Computed values

1. Zr5Te6 [P-3m1]: r2SCAN+rVV10 S_vib(50 K) 57 J/(mol K), S_vib(100 K) 164 J/(mol K), S_vib(200 K) 323 J/(mol K), S_vib(298 K) 427 J/(mol K), S_vib(600 K) 615 J/(mol K), S_vib(1000 K) 755 J/(mol K)
2. AlPO4 [I-4]: DFT-r2SCAN S_vib(50 K) 8.4 J/(mol K), S_vib(100 K) 24.6 J/(mol K), S_vib(200 K) 59.4 J/(mol K), S_vib(298 K) 90.6 J/(mol K), S_vib(600 K) 166.8 J/(mol K), S_vib(1000 K) 234.6 J/(mol K) [experimental value: AlPO4 (berlinite, P3121): standard entropy = 90.8 J/(mol K) (298.15 K)]
3. aravaipaite (Pb3AlF9·H2O) [P-1]: DFT-r2SCAN S_vib(50 K) 62 J/(mol K), S_vib(100 K) 155 J/(mol K), S_vib(200 K) 314 J/(mol K), S_vib(298 K) 434 J/(mol K), S_vib(600 K) 672 J/(mol K), S_vib(1000 K) 859 J/(mol K)
4. La2W2O9 [P-1]: DFT-r2SCAN S_vib(50 K) 26 J/(mol K), S_vib(100 K) 83 J/(mol K), S_vib(200 K) 194 J/(mol K), S_vib(298 K) 283 J/(mol K), S_vib(600 K) 477 J/(mol K), S_vib(1000 K) 634 J/(mol K) [experimental value: standard entropy = 255 J/(mol K)]
5. half-Heusler ScPtSb [F-43m]: DFT-r2SCAN S_vib(50 K) 10.8 J/(mol K), S_vib(100 K) 35.7 J/(mol K), S_vib(200 K) 76.5 J/(mol K), S_vib(298 K) 104.1 J/(mol K), S_vib(600 K) 154.8 J/(mol K), S_vib(1000 K) 192.6 J/(mol K)
6. Cs4PbCl6 [R-3c]: r2SCAN+rVV10 S_vib(50 K) 122 J/(mol K), S_vib(100 K) 262 J/(mol K), S_vib(200 K) 436 J/(mol K), S_vib(298 K) 542 J/(mol K), S_vib(600 K) 732 J/(mol K), S_vib(1000 K) 871 J/(mol K)
7. Sn3Se2S2 [C2/m]: r2SCAN+rVV10 S_vib(50 K) 49.0 J/(mol K), S_vib(100 K) 116.9 J/(mol K), S_vib(200 K) 216.3 J/(mol K), S_vib(298 K) 281.4 J/(mol K), S_vib(600 K) 400.4 J/(mol K), S_vib(1000 K) 488.6 J/(mol K)
8. ordered Mg0.75Cd0.25Te [P-4m2]: r2SCAN+rVV10 S_vib(50 K) 15.4 J/(mol K), S_vib(100 K) 34.4 J/(mol K), S_vib(200 K) 62.0 J/(mol K), S_vib(298 K) 80.4 J/(mol K), S_vib(600 K) 114.4 J/(mol K), S_vib(1000 K) 139.6 J/(mol K)
9. cuprostibite (Cu2Sb): DFT-r2SCAN S_vib(50 K) 16.2 J/(mol K), S_vib(100 K) 47.4 J/(mol K), S_vib(200 K) 91.8 J/(mol K), S_vib(298 K) 120.3 J/(mol K), S_vib(600 K) 171.6 J/(mol K), S_vib(1000 K) 209.7 J/(mol K) [experimental value: standard entropy = 30.23 cal/(mol K) (298 K)]
10. SnGeO4 [I41md]: DFT-r2SCAN S_vib(50 K) 3.6 J/(mol K), S_vib(100 K) 18.6 J/(mol K), S_vib(200 K) 58.8 J/(mol K), S_vib(298 K) 96.6 J/(mol K), S_vib(600 K) 182.4 J/(mol K), S_vib(1000 K) 254.4 J/(mol K)
11. TiCuSi [Pnma]: DFT-r2SCAN S_vib(50 K) 3.3 J/(mol K), S_vib(100 K) 17.1 J/(mol K), S_vib(200 K) 48.6 J/(mol K), S_vib(298 K) 73.5 J/(mol K), S_vib(600 K) 122.1 J/(mol K), S_vib(1000 K) 159.6 J/(mol K)
12. LuBi2O4I [P4/mmm]: DFT-r2SCAN S_vib(50 K) 32.8 J/(mol K), S_vib(100 K) 87.2 J/(mol K), S_vib(200 K) 173.6 J/(mol K), S_vib(298 K) 237.6 J/(mol K), S_vib(600 K) 366.4 J/(mol K), S_vib(1000 K) 465.6 J/(mol K)
13. Sr3In11 [Immm]: DFT-r2SCAN S_vib(50 K) 153 J/(mol K), S_vib(100 K) 337 J/(mol K), S_vib(200 K) 561 J/(mol K), S_vib(298 K) 697 J/(mol K), S_vib(600 K) 939 J/(mol K), S_vib(1000 K) 1117 J/(mol K)
14. BaZn2Sn2 [P4/nmm]: DFT-r2SCAN S_vib(50 K) 37.5 J/(mol K), S_vib(100 K) 97.0 J/(mol K), S_vib(200 K) 174.5 J/(mol K), S_vib(298 K) 222.5 J/(mol K), S_vib(600 K) 308.5 J/(mol K), S_vib(1000 K) 372.0 J/(mol K)
15. orthorhombic BeSiN2: DFT-r2SCAN S_vib(50 K) 0.4 J/(mol K), S_vib(100 K) 2.0 J/(mol K), S_vib(200 K) 12.8 J/(mol K), S_vib(298 K) 28.4 J/(mol K), S_vib(600 K) 75.2 J/(mol K), S_vib(1000 K) 120.4 J/(mol K)
16. ZnMnTeSe [R3m]: r2SCAN+rVV10 S_vib(50 K) 26.0 J/(mol K), S_vib(100 K) 64.0 J/(mol K), S_vib(200 K) 120.4 J/(mol K), S_vib(298 K) 157.6 J/(mol K), S_vib(600 K) 225.6 J/(mol K), S_vib(1000 K) 276.4 J/(mol K)
17. MgInVO4 [P4122]: r2SCAN+U S_vib(50 K) 4.9 J/(mol K), S_vib(100 K) 23.8 J/(mol K), S_vib(200 K) 72.8 J/(mol K), S_vib(298 K) 119.7 J/(mol K), S_vib(600 K) 224.0 J/(mol K), S_vib(1000 K) 308.7 J/(mol K)
18. Lu3Au3Sb4 [I-43d]: DFT-r2SCAN S_vib(50 K) 84 J/(mol K), S_vib(100 K) 205 J/(mol K), S_vib(200 K) 360 J/(mol K), S_vib(298 K) 457 J/(mol K), S_vib(600 K) 629 J/(mol K), S_vib(1000 K) 756 J/(mol K)
19. Ba12FeSi3S20 [Pm]: r2SCAN+rVV10 S_vib(50 K) 169 J/(mol K), S_vib(100 K) 472 J/(mol K), S_vib(200 K) 936 J/(mol K), S_vib(298 K) 1249 J/(mol K), S_vib(600 K) 1847 J/(mol K), S_vib(1000 K) 2297 J/(mol K)
20. Mn2AlSi [I4/mmm]: DFT-r2SCAN S_vib(50 K) 3.2 J/(mol K), S_vib(100 K) 20.0 J/(mol K), S_vib(200 K) 62.0 J/(mol K), S_vib(298 K) 94.8 J/(mol K), S_vib(600 K) 160.0 J/(mol K), S_vib(1000 K) 210.0 J/(mol K)
21. CsHSO4 [P21/c]: DFT-r2SCAN S_vib(50 K) 33.6 J/(mol K), S_vib(100 K) 72.8 J/(mol K), S_vib(200 K) 126.0 J/(mol K), S_vib(298 K) 165.2 J/(mol K), S_vib(600 K) 252.0 J/(mol K), S_vib(1000 K) 328.3 J/(mol K)
22. FePt2O6 [P-31m]: DFT-r2SCAN S_vib(50 K) 9.9 J/(mol K), S_vib(100 K) 37.8 J/(mol K), S_vib(200 K) 103.5 J/(mol K), S_vib(298 K) 162.9 J/(mol K), S_vib(600 K) 296.1 J/(mol K), S_vib(1000 K) 405.0 J/(mol K)
23. Ba3MnSb2O9 [P-3m1]: r2SCAN+U S_vib(50 K) 26 J/(mol K), S_vib(100 K) 100 J/(mol K), S_vib(200 K) 246 J/(mol K), S_vib(298 K) 362 J/(mol K), S_vib(600 K) 596 J/(mol K), S_vib(1000 K) 780 J/(mol K)
24. CuTaO3 [C2/m]: DFT-r2SCAN S_vib(50 K) 13.0 J/(mol K), S_vib(100 K) 37.5 J/(mol K), S_vib(200 K) 81.5 J/(mol K), S_vib(298 K) 117.0 J/(mol K), S_vib(600 K) 192.0 J/(mol K), S_vib(1000 K) 252.5 J/(mol K)
25. Cs2ReCl6 [Fm-3m]: r2SCAN+rVV10 S_vib(50 K) 64.8 J/(mol K), S_vib(100 K) 151.2 J/(mol K), S_vib(200 K) 274.5 J/(mol K), S_vib(298 K) 357.3 J/(mol K), S_vib(600 K) 509.4 J/(mol K), S_vib(1000 K) 622.8 J/(mol K)
26. ordered Hg0.2Cd0.8O [C2/m]: DFT-r2SCAN S_vib(50 K) 6.4 J/(mol K), S_vib(100 K) 19.8 J/(mol K), S_vib(200 K) 43.2 J/(mol K), S_vib(298 K) 60.2 J/(mol K), S_vib(600 K) 93.2 J/(mol K), S_vib(1000 K) 118.2 J/(mol K)
27. MgAs2 [I4122]: DFT-r2SCAN S_vib(50 K) 11.4 J/(mol K), S_vib(100 K) 33.3 J/(mol K), S_vib(200 K) 71.7 J/(mol K), S_vib(298 K) 98.4 J/(mol K), S_vib(600 K) 148.8 J/(mol K), S_vib(1000 K) 186.6 J/(mol K)
28. Pt2S3 [R-3m]: r2SCAN+rVV10 S_vib(50 K) 11.0 J/(mol K), S_vib(100 K) 37.5 J/(mol K), S_vib(200 K) 91.5 J/(mol K), S_vib(298 K) 133.0 J/(mol K), S_vib(600 K) 214.5 J/(mol K), S_vib(1000 K) 277.0 J/(mol K)
29. Ba3Ta2MoO9 [P-3m1]: r2SCAN+U S_vib(50 K) 27 J/(mol K), S_vib(100 K) 98 J/(mol K), S_vib(200 K) 237 J/(mol K), S_vib(298 K) 350 J/(mol K), S_vib(600 K) 584 J/(mol K), S_vib(1000 K) 766 J/(mol K)
30. Sr2GaSiP [P21/m]: r2SCAN+rVV10 S_vib(50 K) 22.0 J/(mol K), S_vib(100 K) 64.0 J/(mol K), S_vib(200 K) 130.5 J/(mol K), S_vib(298 K) 175.5 J/(mol K), S_vib(600 K) 259.5 J/(mol K), S_vib(1000 K) 322.5 J/(mol K)
31. La3MnS6 [Cmc21]: r2SCAN+rVV10 S_vib(50 K) 41 J/(mol K), S_vib(100 K) 119 J/(mol K), S_vib(200 K) 249 J/(mol K), S_vib(298 K) 339 J/(mol K), S_vib(600 K) 507 J/(mol K), S_vib(1000 K) 633 J/(mol K)
32. ordered Hg0.75Cd0.25Se [Pmn21]: r2SCAN+rVV10 S_vib(50 K) 27.6 J/(mol K), S_vib(100 K) 50.4 J/(mol K), S_vib(200 K) 80.8 J/(mol K), S_vib(298 K) 99.8 J/(mol K), S_vib(600 K) 134.2 J/(mol K), S_vib(1000 K) 159.4 J/(mol K)